When Ti5TaAu2 (P-4m2) is calculated with PET-OMat-S (machine-learned potential), the lowest optical-branch frequency at the BZ center (negative for an imaginary mode) is 91.47 1/cm.
When LaFBr₂ (P6₃/mmc) (+1.5% strain applied along the [112̄0] axis) is calculated with PBEsol+D3(BJ) (remark: doubtful: it relaxed to a cell whose proportions differ from the given one's by over 8%), the lowest optical-branch frequency at the BZ center (negative for an imaginary mode) is 27.80 1/cm.
We ran GGA-PBEsol on Sr₂Cu₂ZrSe₅ (C2/m) and found that its lowest optical-branch frequency at the BZ center (negative for an imaginary mode) is 47.56 1/cm.
We ran vdW-DF3-opt1 on Be₃ZnSe₄ (P4̄3m) (under 5 GPa pressure) and found that its lowest optical-branch frequency at the BZ center (negative for an imaginary mode) is 95.67 1/cm.
When AgCuZnGeS₄ (I4̄) is calculated with LDA, the lowest optical-branch frequency at the BZ center (negative for an imaginary mode) is 61.98 1/cm.
We ran GGA-PBEsol on Ag₂AsS₃ (Imm2) (ε_biax = -3% in the (100) plane) and found that its lowest optical-branch frequency at the BZ center (negative for an imaginary mode) is 37.89 1/cm.
We ran rVV10 on Sn₂PtSSe₅ (P3m1) (under 6 GPa pressure) and found that its lowest optical-branch frequency at the BZ center (negative for an imaginary mode) is 35.56 1/cm.
When BaCa₃Ge₈ (R32) (-4.5% strain along [0001], no Poisson relaxation) is calculated with PET-MAD-S 1.6 (machine-learned potential), the lowest optical-branch frequency at the BZ center (negative for an imaginary mode) is -52.91 1/cm.
When delafossite CuInO₂ (R3̄m) is calculated with LDA, the lowest optical-branch frequency at the BZ center (negative for an imaginary mode) is 120.8 1/cm.
We ran r²SCAN on SrMgAgSn2 (I-4m2) and found that its lowest optical-branch frequency at the BZ center (negative for an imaginary mode) is 40.93 1/cm.
When Cd₂HgS₂Te (Imm2) (ε_biax = +3% in the (010) plane, all other strains zero) is calculated with r²SCAN, the lowest optical-branch frequency at the BZ center (negative for an imaginary mode) is 30.55 1/cm.
When Al₅NP₄ (Imm2) is calculated with PET-MAD-S 1.6 (machine-learned potential), the lowest optical-branch frequency at the BZ center (negative for an imaginary mode) is 122.2 1/cm, the isotropic average of the lattice thermal conductivity tensor at room temperature is 28.07 W m⁻¹ K⁻¹ and the average κL at room temperature (isotopically pure) is 28.08 W m⁻¹ K⁻¹.
When Co2AuCu (P4/mmm) is calculated with PET-OMat-S (machine-learned potential), the lowest optical-branch frequency at the BZ center (negative for an imaginary mode) is 104.5 1/cm.
We ran SevenNet-l3i5+D3(BJ) (machine-learned potential) on K₂FeGeTe₄ (I4̄2m) (-0.5% strain applied along the [001] axis) and found that its lowest optical-branch frequency at the BZ center (negative for an imaginary mode) is 37.52 1/cm.
When PbTiGe₂O₇ (C2) is calculated with SevenNet-0 (machine-learned potential), the lowest optical-branch frequency at the BZ center (negative for an imaginary mode) is 46.50 1/cm.
When CaGe2S3 (P-3m1) is calculated with HISS, the lowest optical-branch frequency at the BZ center (negative for an imaginary mode) is -106.6 1/cm.
We ran GGA-PBEsol on Ti2MoNbC4 (P4mm) and found that its lowest optical-branch frequency at the BZ center (negative for an imaginary mode) is 149.4 1/cm.
When Ga3InAsSb2P (Pm) is calculated with r²SCAN, the lowest optical-branch frequency at the BZ center (negative for an imaginary mode) is 55.06 1/cm.
When LuScTe₂BrCl (Pmm2) (ε_biax = +3% in the (001) plane, all other strains zero) is calculated with PET-OMAD-S+D3(BJ) (machine-learned potential), the lowest optical-branch frequency at the BZ center (negative for an imaginary mode) is 33.25 1/cm.
When Ca₆Se₃O₂ (C2/m) (ε_biax = +1% in the (001) plane, all other strains zero) is calculated with r²SCAN, the lowest optical-branch frequency at the BZ center (negative for an imaginary mode) is 47.99 1/cm.
We ran PET-OMat-S+D3(BJ) (machine-learned potential) on BiAsSe3 (R3m) (at 3 GPa) and found that its lowest optical-branch frequency at the BZ center (negative for an imaginary mode) is 56.98 1/cm.
When TiTaNbIr (F4̄3m) (ε_biax = -1% in the (001) plane) is calculated with r²SCAN, the lowest optical-branch frequency at the BZ center (negative for an imaginary mode) is 155.5 1/cm.
When MgScHf₂N (P4/mmm) is calculated with HSE06, the lowest optical-branch frequency at the BZ center (negative for an imaginary mode) is 138.5 1/cm.
When scrutinyite (PbO₂) is calculated with PET-MAD-S 1.6 (machine-learned potential), the lowest optical-branch frequency at the BZ center (negative for an imaginary mode) is 84.15 1/cm.